Calculated properties

Within r2SCAN, NbMgSrBaO6 in F-43m, No. 216 is found to have a Curie temperature of 134 K, a mean field temperature of 183 K, a Curie Weiss temperature of 183 K and a magnon bandwidth of 901 meV.
Within r2SCAN, AuV4GeN2 in P-6m2, No. 187 is found to have a Curie temperature of 360 K, a mean field temperature of 540 K, a Curie Weiss temperature of -736 K and a magnon bandwidth of 427 meV.
Ti4Mn3Ga in P4/mmm was studied in r2SCAN, where its Curie temperature equals 612 K, its mean field temperature equals 1030 K and its Curie Weiss temperature equals 1020 K.
Within r2SCAN, C15 Ni2Ca in Fd-3m, No. 227 is found to have a Curie temperature of 84 K, a mean field temperature of 95 K, a Curie Weiss temperature of 95 K and a magnon bandwidth of 332 meV.
Al2NiLa3O9 in P-3m1, No. 164 was studied in r2SCAN, where its Curie temperature equals 195 K, its mean field temperature equals 345 K, its Curie Weiss temperature equals 345 K and its magnon bandwidth equals 274 meV.
Within r²SCAN+U, SrMoB2O6 in R-3, No. 148 is found to have a Curie temperature of 17 K, a mean field temperature of 26 K, a Curie Weiss temperature of 26 K, a magnon bandwidth of 10 meV, a spin wave stiffness of 21 meV Å² and an exchange stiffness of 0.14 pJ/m.
Within r2SCAN, CrAlLa2S6 in P21/c, No. 14 is found to have a Curie temperature of 24 K, a mean field temperature of 30 K, a Curie Weiss temperature of 30 K, a magnon bandwidth of 7.6 meV, a spin wave stiffness of 37 meV Å² and an exchange stiffness of 0.22 pJ/m.
Within r²SCAN+U, LuCrO4 in I4122 is found to have a Curie temperature of 55 K, a mean field temperature of 77 K, a Curie Weiss temperature of 77 K, a magnon bandwidth of 73 meV, a spin wave stiffness of 115 meV Å² and an exchange stiffness of 0.61 pJ/m.
Gd2NBr3 in P-1 was studied in r²SCAN+rVV10, where its Curie temperature equals 1.3 K, its mean field temperature equals 7.0 K and its Curie Weiss temperature equals -15 K.
TcCr2AsO6 in P1, No. 1 was studied in r²SCAN+U, where its Curie temperature equals 291 K, its mean field temperature equals 507 K, its Curie Weiss temperature equals -524 K, its magnon bandwidth equals 128 meV, its spin wave stiffness equals 244 meV Å² and its exchange stiffness equals 3.4 pJ/m.
Within r2SCAN, V5KS8 in Cm, No. 8 is found to have a Curie temperature of 267 K, a mean field temperature of 562 K, a Curie Weiss temperature of 335 K, a magnon bandwidth of 293 meV, a spin wave stiffness of 803 meV Å² and an exchange stiffness of 2.5 pJ/m.
Within r²SCAN+U, Li6CrO5Br in I-4m2 is found to have a Curie temperature of 1.6 K, a mean field temperature of 2.4 K, a Curie Weiss temperature of 2.4 K, a magnon bandwidth of 2.7 meV, a spin wave stiffness of 4.5 meV Å² and an exchange stiffness of 0.01 pJ/m.
Within r2SCAN, VCrNa2Se4 in P2/m, No. 10 is found to have a Curie temperature of 111 K, a mean field temperature of 203 K, a Curie Weiss temperature of 188 K, a magnon bandwidth of 76 meV, a spin wave stiffness of 58 meV Å² and an exchange stiffness of 0.70 pJ/m.
Within r²SCAN+U, MnOF in C2, No. 5 is found to have a Curie temperature of 135 K, a mean field temperature of 196 K, a Curie Weiss temperature of 193 K, a magnon bandwidth of 40 meV, a spin wave stiffness of 41 meV Å² and an exchange stiffness of 2.0 pJ/m.
Within r2SCAN, Ga2Sc8Ge in C2/m, No. 12 is found to have a Curie temperature of 116 K, a mean field temperature of 243 K, a Curie Weiss temperature of 243 K and a magnon bandwidth of 186 meV.